First-principles data

DFT (r2SCAN) predicts that trigonal Cu2Pd6Mg in P-3m1 has a σ_abs/V for a small spherical nanoparticle in water at λ = 400–700 nm of 20 μm²/μm³ and a σ_abs/V for a small spherical nanoparticle in water at λ = 700–1350 nm of 4.3 μm²/μm³.

DFT (r2SCAN) predicts that tetragonal Ga4Ag8Ca in I4/mmm has a σ_abs/V for a small spherical nanoparticle in water at λ = 400–700 nm of 15 μm²/μm³ and a σ_abs/V for a small spherical nanoparticle in water at λ = 700–1350 nm of 3.5 μm²/μm³.

DFT (r2SCAN) predicts that orthorhombic Al16Pt9Sr2 in Immm has a σ_abs/V for a small spherical nanoparticle in water at λ = 400–700 nm of 22 μm²/μm³ and a σ_abs/V for a small spherical nanoparticle in water at λ = 700–1350 nm of 4.9 μm²/μm³.

DFT (r2SCAN) predicts that tetragonal Au3RhZr2 in P4mm has a σ_abs/V for a small spherical nanoparticle in water at λ = 400–700 nm of 8.7 μm²/μm³ and a σ_abs/V for a small spherical nanoparticle in water at λ = 700–1350 nm of 4.8 μm²/μm³.

DFT (r2SCAN) predicts that tetragonal Pt7YSb2P2 in I4/mmm has a σ_abs/V for a small spherical nanoparticle in water at λ = 400–700 nm of 12 μm²/μm³ and a σ_abs/V for a small spherical nanoparticle in water at λ = 700–1350 nm of 4.3 μm²/μm³.

DFT (r2SCAN) predicts that ScTaB3 in Cmcm has a σ_abs/V for a small spherical nanoparticle in water at λ = 400–700 nm of 13 μm²/μm³ and a σ_abs/V for a small spherical nanoparticle in water at λ = 700–1350 nm of 7.7 μm²/μm³.

DFT (r2SCAN) predicts that Heusler FeCo2Si has a σ_abs/V for a small spherical nanoparticle in water at λ = 400–700 nm of 12 μm²/μm³ and a σ_abs/V for a small spherical nanoparticle in water at λ = 700–1350 nm of 9.0 μm²/μm³.

r2SCAN+rVV10 gives tetragonal BiIn3 in I4/mmm a σ_abs/V for a small spherical nanoparticle in water at λ = 400–700 nm of 6.4 μm²/μm³ and a σ_abs/V for a small spherical nanoparticle in water at λ = 700–1350 nm of 1.7 μm²/μm³.

DFT (r2SCAN) gives orthorhombic ZnAg2Sr in Pnma a σ_abs/V for a small spherical nanoparticle in water at λ = 400–700 nm of 25 μm²/μm³ and a σ_abs/V for a small spherical nanoparticle in water at λ = 700–1350 nm of 4.2 μm²/μm³.

DFT (r2SCAN) gives monoclinic Au5Pd5Sc2 in C2/m a σ_abs/V for a small spherical nanoparticle in water at λ = 400–700 nm of 13 μm²/μm³ and a σ_abs/V for a small spherical nanoparticle in water at λ = 700–1350 nm of 5.4 μm²/μm³.

DFT (r2SCAN) predicts that orthorhombic PtRuNb14 in Cmmm has a σ_abs/V for a small spherical nanoparticle in water at λ = 400–700 nm of 12 μm²/μm³ and a σ_abs/V for a small spherical nanoparticle in water at λ = 700–1350 nm of 3.1 μm²/μm³.

DFT (r2SCAN) predicts that tetragonal Ti4HfN4 in I4/m has a σ_abs/V for a small spherical nanoparticle in water at λ = 400–700 nm of 22 μm²/μm³ and a σ_abs/V for a small spherical nanoparticle in water at λ = 700–1350 nm of 4.5 μm²/μm³.